{"formula": "Heusler Mn2VGa", "sg": "Fm-3m", "xc": "r2SCAN+D3", "conventional cell volume (16 atoms) [Å³]": 217.0, "volume per atom [Å³]": 13.56}
{"formula": "barium magnesium chloride (Ba2MgCl6)", "sg": "Fm-3m, cubic", "xc": "r2SCAN0", "cell volume [Å³]": 912.2, "number of formula units Z": 4}
{"formula": "LuBrI2", "sg": "P21/m", "xc": "r2SCAN", "volume of the unit cell (Z = 2) [Å³]": 316.5, "volume per atom [Å³]": 39.56}
{"formula": "CoTi2", "sg": "Fm-3m", "xc": "PBE", "cell volume V [Å³]": 194.3, "number of atoms in the cell": 12}
{"formula": "ZrSi3Ge4", "sg": "P3m1, trigonal", "xc": "PBEsol", "unit cell volume (8 atoms) [Å³]": 183.7}
{"formula": "Pb2MgSTeSe", "sg": "Cm, monoclinic", "xc": "MACE-MPA-0 (machine-learned potential)", "conventional cell volume (Z = 4) [Å³]": 680.3}
{"formula": "Bi2(TeO3)3", "sg": "P63/m, hexagonal", "xc": "r2SCAN", "unit-cell volume [Å³]": 544.3, "number of formula units Z": 2, "volume per atom [Å³]": 19.44}
{"formula": "rubidium gold oxide (Rb9Au3O2)", "sg": "P-3m1, trigonal", "xc": "r2SCAN", "volume of the unit cell (14 atoms) [Å³]": 518.8, "volume per atom [Å³]": 37.06}
{"formula": "ordered LuGa0.5Al0.5O3", "sg": "Cm, monoclinic", "xc": "WC", "unit-cell volume [Å³]": 233.6, "number of atoms in the cell": 20}
{"formula": "SnGe2Si2C", "sg": "Cm, monoclinic", "xc": "r2SCAN", "unit-cell volume (Z = 2) [Å³]": 228.6}
{"formula": "Th3As4", "sg": "I-43d", "xc": "r2SCAN", "unit cell volume [Å³]": 705.9, "number of atoms in the cell": 28}
{"formula": "ZnAlPSe", "sg": "R3m, rhombohedral", "xc": "BEEF-vdW", "volume of the conventional unit cell (hexagonal axes, Z = 3) [Å³]": 266.8, "volume per atom [Å³]": 22.23}
{"formula": "lutetium selenide (LuSe2)", "sg": "P21/c, monoclinic", "xc": "vdW-DF-cx", "unit cell volume [Å³]": 258.5, "number of atoms in the cell": 12}
{"formula": "TaNb2W8 intermetallic", "sg": "C2/m, monoclinic", "xc": "MACE-MPA-0 (machine-learned potential)", "unit cell volume (22 atoms) [Å³]": 364.7}
{"formula": "LaRuSi2P", "sg": "I4mm, tetragonal", "xc": "r2SCAN", "volume of the unit cell [Å³]": 179.2, "number of formula units Z": 2}
{"formula": "Ta2MoBC", "sg": "Cmcm, orthorhombic", "xc": "r2SCAN", "cell volume (Z = 4) [Å³]": 248.0}
{"formula": "AsAgSe2", "sg": "R-3m, rhombohedral", "xc": "r2SCAN", "conventional cell volume (hexagonal axes) [Å³]": 257.2, "number of formula units Z": 3}
{"formula": "TiAs2O6Cl2", "sg": "P-3", "xc": "SevenNet-0+D3(BJ) (machine-learned potential)", "unit cell volume [Å³]": 221.2, "number of formula units Z": 1}
{"formula": "Sc6BCSn2", "sg": "Fm-3m, cubic", "xc": "r2SCAN", "unit cell volume (40 atoms) [Å³]": 773.6}
{"formula": "magnesium mercury cadmium telluride (MgHgCdTe3)", "sg": "P3m1, trigonal", "xc": "LDA", "volume of the unit cell (Z = 2) [Å³]": 402.4}
{"formula": "sperrylite (platinum diarsenide)", "xc": "AM05", "volume of the conventional unit cell (Z = 4) [Å³]": 213.0, "volume per atom [Å³]": 17.75}
{"formula": "sodium copper sulfide (NaCu3S2)", "sg": "P-3m1, trigonal", "xc": "LDA", "remark": "doubtful: it relaxed to a cell whose proportions differ from the given one's by over 8%", "unit cell volume (6 atoms) [Å³]": 109.0, "volume per atom [Å³]": 18.16}
{"formula": "Sc3Pd3In2Sn intermetallic", "sg": "Amm2, orthorhombic", "xc": "r2SCAN", "cell volume V [Å³]": 347.4, "number of formula units Z": 2}
{"formula": "Ag12Al5Ga", "sg": "P-62m", "xc": "PBEsol", "unit cell volume (Z = 1) [Å³]": 289.9}
{"formula": "strontium thorate", "sg": "Pnma, orthorhombic", "xc": "r2SCAN", "unit cell volume [Å³]": 339.6, "number of atoms in the cell": 20, "volume per atom [Å³]": 16.98}
{"formula": "tantalum tungsten selenide (TaW3Se8)", "sg": "P-6m2, hexagonal", "xc": "rev-vdW-DF2", "unit cell volume [Å³]": 251.5, "number of atoms in the cell": 12, "volume per atom [Å³]": 20.96}
{"formula": "Cd6Ga2N", "sg": "Fm-3m", "xc": "LDA", "conventional cell volume (36 atoms) [Å³]": 656.9}
{"formula": "francium gallium telluride (FrGaTe2)", "sg": "P63/mmc, hexagonal", "xc": "PBEsol", "conventional cell volume (8 atoms) [Å³]": 270.6}
{"formula": "CaZn2Si2", "sg": "C2/m", "xc": "r2SCAN+rVV10", "volume of the unit cell (Z = 2) [Å³]": 177.0}
{"formula": "Ni4AgGa intermetallic", "sg": "Cmmm, orthorhombic", "xc": "GAM", "unit cell volume (12 atoms) [Å³]": 152.2}
{"formula": "RuIr3", "sg": "Fmmm", "xc": "r2SCAN", "unit cell volume (Z = 4) [Å³]": 224.3}
{"formula": "Cd2AsCl", "sg": "P3m1, trigonal", "xc": "PW91", "unit cell volume [Å³]": 124.0, "number of atoms in the cell": 4}